DFT results

Calculations on Y2AgAu3Al4 [P-4m2] with PBEsol+SOC yield a Tc (μ* = 0.10) of 0.56 K and a Tc (μ* = 0.16) of 0.00 K. Calculations on δ-AuSn with PBEsol+SOC yield a Tc (μ* = 0.10) of 0.83 K and a Tc (μ* = 0.16) of 0.24 K. Calculations on rhombohedral Zr3Rh4 [R-3, #148] with r²SCAN yield a Tc (μ* = 0.10) of 4.0 K and a Tc (μ* = 0.16) of 2.3 K. Calculations on La3Sn7 [Cmmm] with PBEsol+SOC yield a Tc (μ* = 0.10) of 2.7 K and a Tc (μ* = 0.16) of 1.2 K. With r²SCAN, we obtain for orthorhombic ScNi4Si [Cmmm, #65] a Tc (μ* = 0.10) of 0.11 K and a Tc (μ* = 0.16) of 0.00 K. With PBEsol+SOC, we obtain for trigonal BaLa2Te3 [P-3m1, #164] a Tc (μ* = 0.10) of 0.00 K and a Tc (μ* = 0.16) of 0.00 K. Calculations on Hf2ZrN2 [R-3m] with PBEsol+SOC yield a Tc (μ* = 0.10) of 0.43 K and a Tc (μ* = 0.16) of 0.00 K. Calculations on tetragonal Cu2As [P4/nmm, #129] with r²SCAN yield a Tc (μ* = 0.10) of 0.66 K and a Tc (μ* = 0.16) of 0.11 K. Calculations on C49 ZrSi2 with r²SCAN yield a Tc (μ* = 0.10) of 0.00 K and a Tc (μ* = 0.16) of 0.00 K. Calculations on tetragonal HfCuSi2 [P4/nmm, #129] with PBEsol+SOC yield a Tc (μ* = 0.10) of 0.45 K and a Tc (μ* = 0.16) of 0.00 K. Calculations on WC-type VN with r²SCAN yield a Tc (μ* = 0.10) of 0.00 K and a Tc (μ* = 0.16) of 0.00 K.